Computed values

Formula; Symmetry; Method; Remark; Result
Pb-terminated tetragonal perovskite-type PbTiO3(100) covered by Rh(111); -; r2SCAN+rVV10; this method failed a lab check: a work of adhesion's change between two substrates; "work of separation 1.16 J/m²; work of adhesion (at most twice the metal's surface energy) 1.16 J/m²; contact angle 124 degrees"
Ca2MnVO7; Cm; r2SCAN+U; -; "energy above hull 98 meV/atom; density 3.10 g/cm³"